DFT results

## α-CuI₂O₆, at 300 K
r2SCAN meta-GGA results
median phonon MFP for thermal transport: 15 nm
v_median of heat-carrying phonons: 2.1 km s⁻¹
median phonon lifetime (heat-carrying modes): 7.2 ps

## Ba3Fe2WO9 (P63mc), at 600 K
r2SCAN+U results
median phonon MFP for thermal transport: 10 nm
v_median of heat-carrying phonons: 2.5 km s⁻¹
median phonon lifetime (heat-carrying modes): 3.4 ps